Simulation summary

| formula | space group | system | functional | remark | result |
|---|---|---|---|---|---|
| fluorite-type mercuric fluoride | - | - | HSE06, corrected for spin-orbit coupling | - | calculated band-gap energy 2.5 eV |
| MgSnPSb | I212121 | on the lattice of MgSnPAs | HSE06 | - | mean nearest-neighbour distance 2.523 Å; avg. NN distance at the Sb site (4 neighbors) 2.697 Å |
| C10H12As2O4 | P-1 | - | rVV10 | - | calculated band-gap energy 3.7 eV |
| Mg2Ni3Ge | R-3m | - | r2SCAN | - | mean net atomic charge of Mg from Bader analysis 1.59 e; mean net atomic charge of Ni from Bader analysis -0.85 e; mean net atomic charge of Ge from Bader analysis -0.61 e |
| ordered CuIn0.5Al0.5SeS | P1 | - | derived from HSE06, and from the study of doping limits (r²SCAN, against HSE06's band edges) | - | width of the Fermi-level window between the doping limits 1.52 eV |
| Ba3SiS5 | Pnma | - | r²SCAN+rVV10 | without LO-TO splitting | highest optical phonon frequency at Γ 564 cm^-1 |
| Ir4Cu2B3 | Amm2 | - | r2SCAN | - | V/N 11 Å³/atom |
| interstitial F at the C49-TiSi2(010)/Si0.5Ge0.5(001) interface | - | 1.62 x 10^14 cm^-2 | r2SCAN | another sort of site lies lower; an idealized interface; this method failed its lab check | electron Schottky barrier height 0.36 eV; barrier height for hole injection from the contact 0.23 eV |